Q: What does r2SCAN meta-GGA give for monoclinic AlNbO4(0 0 1)?
A: The surface energy is 0.89 J/m^2.

Task: estimate the r2SCAN + spin-orbit coupling result for free holes in CuIn4SbS8 [R3m] (remark: The undoped crystal's own electrons and holes change the coefficient by 10 μV/K or more up to 10²⁰ per cm³ at 300 K, up to 10²⁰ at 600 K and up to 10²¹ at 900 K, and the second set's often at heavier doping and lower temperature too. Those values, of which some even have their sign reversed, hang on the gap, and on giving electrons and holes the same relaxation time. r2SCAN usually makes a gap too narrow. HSE06 gives these bands a gap of 0.36 eV).
Answer: thermopower at 900 K for a doping level of 1e+18 cm⁻³ -48 uV/K, thermopower at 900 K for a doping level of 1e+19 cm⁻³ -42 uV/K, thermopower at 900 K for a doping level of 1e+20 cm⁻³ 29 uV/K and thermopower at 900 K for a doping level of 1e+21 cm⁻³ 108 uV/K

Q: What does evGW0@r2SCAN give for C5FeSe5 [C2/c]?
A: The calculated electronic band gap is 2.90 eV.

Task: estimate the rVV10 result for a nanosheet of niobium rhenium selenide (Nb3ReSe8) [Cm] (2L).
Answer: cleaving energy 0.50 J/m^2

Q: What does r2SCAN+rVV10 give for indium selenide (In3Se4) [P-43m]?
A: The modulus of rigidity is 3.1 GPa, the E is 9.0 GPa, the lateral contraction ratio ν is 0.45, the D_calc is 5.15 g/cc, the bulk modulus of elasticity is 29.9 GPa and the Ranganathan–Ostoja-Starzewski anisotropy index is 1.2.

Task: estimate the r2SCANh result for MnGeO3 [Pbca].
Answer: site-resolved spin magnetic moment of Mn 4.20 μB
Experimentally, it has an ordered moment of 4.27 μB (orthopyroxene (enstatite type), for Mn, 1.1 K, second Mn sublattice, neutron diffraction).

Q: What does r2SCAN meta-GGA give for intermetallic KCd13 [Fm-3c]?
A: The modulus of rigidity is 30.3 GPa, the E is 75.5 GPa, the lateral contraction ratio ν is 0.25, the D_calc is 7.51 g/cc, the bulk modulus of elasticity is 49.8 GPa and the Ranganathan–Ostoja-Starzewski anisotropy index is 0.12.

Task: estimate the OFR2 result for a ruthenium dopant on a cobalt site (Ru_Co) (11-fold site) in intermetallic Co3Ga4 [R-3m] (1 in every 12 substituted).
Answer: density of states within about 0.4 eV of the Fermi energy 0.705 states/eV per atom

Task: estimate the r2SCAN meta-GGA result for rubidium mercury fluoride (RbHg2F8) [P-1].
Answer: magnetic moment 0.00 μ_B/atom

Task: estimate the r2SCAN+rVV10 with HSE06 band edges result for Te3SeO8(001) on top of CaCrO4(100).
Answer: VBM of Te3SeO8 relative to CaCrO4 0.728 eV and CBM of Te3SeO8 relative to CaCrO4 1.08 eV

Q: What does r2SCAN meta-GGA give for intermetallic NbMo [Pm-3m]?
A: The average volume per atom is 16.7 Å^3/atom.

Q: What does r2SCAN meta-GGA give for intermetallic Y12Pd5In [Immm]?
A: The average volume per atom is 26.5 Å^3/atom.

Task: estimate the MN12-L result for Zr2N2BrI [Pmm2].
Answer: calculated electronic band gap 1.96 eV

Q: What does r2SCAN+rVV10 give for silver chromium telluride (AgCrTe2) [R3m]?
A: The mean phonon frequency ⟨ω⟩ for Ag atoms is 73 1/cm, the mean phonon frequency ⟨ω⟩ for Cr atoms is 198 1/cm and the mean phonon frequency ⟨ω⟩ for Te atoms is 113 1/cm.

Task: estimate the r2SCAN meta-GGA result for a neutral tellurium vacancy (V_Te) in KTlGeTe5 [I4/mcm].
Answer: change in total supercell magnetisation on introducing a vacancy 0.00 μB

Task: estimate the r2SCAN meta-GGA result for rhodium platinum boride (Rh3Pt2B2) [C2/m].
Answer: d_NN(Rh–B) 2.08 Å and d_NN(Pt–B) 2.15 Å

Q: What does r2SCAN meta-GGA give for intermetallic Ti4FeRu5 [P4/mmm]?
A: The D(E_F) is 0.27 per eV per atom.

Task: estimate the r2SCAN+U+rVV10 result for TiOSCl6 [P-1].
Answer: CBM effective mass 6.70 m₀

Task: estimate the r2SCAN meta-GGA result for Ti4As4TeSe3 [C2].
Answer: average volume per atom 18.6 Å^3/atom

Task: estimate the r2SCAN with HSE06 band edges result for a cesium vacancy (V_Cs) in CsCa(N3)3·H2O [P-1] (remark: further charges may be stable).
Answer: number of unpaired electrons in the 0 charge state 1 and number of unpaired electrons in the -1 charge state 0.00

Q: What does r2SCAN+rVV10 give for barium gallium selenide (Ba2GaSe4) [P21/c]?
A: The VB1–VB2 splitting is 0.00 eV.

Task: estimate the r2SCAN+U result for calcium manganese oxide (Ca2Mn2O5) [Ima2].
Answer: volume magnetization μ_0M 0.85 T and spin polarization at the Fermi level 100 %

Task: estimate the DFT (PBEsol) result for Cd2Zn3S4Se [I-4m2] (constrained to the Mg2Zn3S4Se lattice).
Answer: wavenumber of the lowest-lying optical phonon at the Brillouin zone centre (negative if imaginary) 28.34 1/cm, direction-averaged optical dielectric constant 6.560 and static refractive index n(0) averaged over directions 2.561

Task: estimate the HSE06 hybrid DFT result for orthorhombic HoFeO3 (remark: 4f moments left out).
Answer: largest site-resolved magnetic moment 3.98 μB, volume magnetization μ_0M 0.00 T and lowest energy among non-FM spin configurations, referenced to FM -188 meV per magnetic atom
Experiment gives it an ordered moment of 7.25 μB (for Ho, 1.25 K) and a saturation magnetisation of 0.0091 T (orthoferrite, weak net moment).